First-principles data

antifluorite rubidium oxide by rVV10 => formation energy per atom -1.12 eV/atom [measured: formation enthalpy = -78.9 kcal/mol, or -1.14 eV/atom (marked doubtful in source)]
SrScPt2Zn (No. 119) by OFR2 (remark: doubtful: it includes the strain energy of another functional's geometry) => formation energy per atom -0.90 eV/atom
Cs2NaCuCl6 (Fm-3m) by r2SCAN+rVV10 => formation energy per atom -1.66 eV/atom
TiSHBr (R3m) by DFT-LDA (remark: doubtful: it includes the strain energy of another functional's geometry) => formation energy per atom -1.24 eV/atom
VRhPtZn (No. 99) by r2SCAN meta-GGA => formation energy per atom -0.57 eV/atom
Ti5Te8 (No. 12) by r2SCAN meta-GGA => formation energy per atom -0.86 eV/atom
kesterite Ag2ZnGeS4 by HSE06 hybrid DFT => formation energy per atom -0.50 eV/atom [measured: Ag2ZnGeS4 (phase not stated): formation enthalpy = -449.2 kJ/mol, or -0.582 eV/atom (298.15 K, from equilibrium with GeS, GeS2 and ZnS, extrapolated from about 500 K, EMF of galvanic cells)]
Ba2CoWO6 (No. 225) by PBE0 => formation energy per atom -2.54 eV/atom
ScCuSi (No. 62) by r2SCAN meta-GGA => formation energy per atom -0.69 eV/atom
Mn2SiC (No. 166) by r2SCAN meta-GGA => formation energy per atom -0.11 eV/atom
silicon ditelluride (SiTe2) (No. 122) by HSE06+D3 => formation energy per atom -0.05 eV/atom
In8SbAs7 (No. 216) by r2SCAN+rVV10 => formation energy per atom -0.33 eV/atom